Simulation summary

When SrPtPdGa₂ (I4̄m2) is calculated with PET-OMAD-S (machine-learned potential) (remark: doubtful: it relaxed to a cell whose proportions differ from the given one's by over 8%; without LO-TO splitting), the maximum zone-center phonon frequency (no LO-TO splitting) is 209 cm⁻¹. When WPt (P4/nmm) is calculated with DFT (LDA), the volume is 15 Å³ per atom. When Ta₂V₁₁ (R3̄m) is calculated with DFT-r2SCAN, the occupation n_5d per Ta atom is 4.0, the Ta 5d-band center vs. E_F (occupied states) is -1.62 eV, the occupation n_3d per V atom is 4.0 and the V 3d-band center vs. E_F (occupied states) is -1.32 eV. We ran DFT-r2SCAN on Ta₂Nb₂Tc (I4/mmm) and found that its Ta 5d partial density of states at the Fermi level per eV per Ta atom is 0.49, its Nb 4d partial density of states at the Fermi level per eV per Nb atom is 0.82 and its Tc 4d partial density of states at the Fermi level per eV per Tc atom is 0.34. We ran r²SCAN+U on CoGe(BO₃)₂ (R3̄) and found that its electron effective mass is 28.00 m_0. When CuPd₂O₅ (C2/c) is calculated with DFT-r2SCAN, the nearest-neighbour Cu–O distance is 1.78 Å and the nearest-neighbour Pd–O distance is 1.95 Å. When holes in SrTiSiO5 (C2/c) is calculated with r²SCAN+SOC, the largest ratio of power factor to scattering time at room temperature is 16 ×10¹⁰ W/(m K² s), the largest ratio of power factor to scattering time at 600 K is 29 ×10¹⁰ W/(m K² s) and the largest ratio of power factor to scattering time at 900 K is 32 ×10¹⁰ W/(m K² s). When La₂Y₃Rh₂ (C2/m) is calculated with DFT-r2SCAN, the relative change in magnetic moment per unit volumetric strain, (dM/M)/(dV/V) is -0.29 and the modulus of hydrostatic compression is 44.2 GPa. When Hf₂NiAsP (P6₃/mmc) is calculated with DFT-r2SCAN, the volume is 16 Å³ per atom. We ran r²SCAN+SOC on hole-type charge carriers in Se₂O₅ (P2₁/c) and found that its largest ratio of power factor to scattering time at room temperature is 7.2 ×10¹⁰ W/(m K² s), its largest ratio of power factor to scattering time at 600 K is 11 ×10¹⁰ W/(m K² s) and its largest ratio of power factor to scattering time at 900 K is 12 ×10¹⁰ W/(m K² s). When Ti₈PdAg₃ (P4/mmm) is calculated with DFT-r2SCAN, the intraband plasma frequency is 3.34 eV, the Fermi velocity v_F (rms) is 3.71 ×10⁵ m/s, the product of electrical resistivity ρ and carrier mean free path λ is 17.4 ×10⁻¹⁶ Ω m², the minimum plasma energy ħω_p is 3.28 eV, the largest principal plasma frequency is 3.47 eV and the ρλ product along the best axis is 15.9 ×10⁻¹⁶ Ω m². When ScTi₂O₅ (Cc) is calculated with r²SCAN+U and HSE06, the elastic constant C44 is 89.7 GPa, the elastic constant C55 is 81.3 GPa, the elastic constant C66 is 93.1 GPa, the elastic constant C15 is 27.1 GPa, the elastic constant C25 is 10.5 GPa and the elastic constant C35 is -11.1 GPa. When Y₈Si₃AsTe₃ (R3̄m) is calculated with r²SCAN+rVV10, the Si-site V_zz is 0.52 ×10²¹ V/m², the EFG asymmetry (Si) is 0.25, the As-site V_zz is 0.97 ×10²¹ V/m², the EFG asymmetry (As) is 0.00, the As quadrupolar coupling constant C_Q (absolute value) is 7.28 MHz and the As NQR frequency ν_NQR (highest line) is 3.64 MHz. We ran DFT-r2SCAN on Ba₂HgSbO₆ (Fm3̄m) and found that its √⟨v_F²⟩ is 4.05 10⁵ m/s, its Drude plasma frequency for E ∥ a is 2.82 eV, its b-axis plasma frequency is 2.82 eV and its plasma energy along the c direction is 2.82 eV. We ran DFT-PBEsol on CuNbSe₃ (C2/m) and found that its formation energy from the elements is -0.4 eV per atom. We ran DFT-r2SCAN on La₄Cu₆MnS₁₀ (P1̄) and found that its max. atomic-sphere spin moment m_s is 4.34 μB.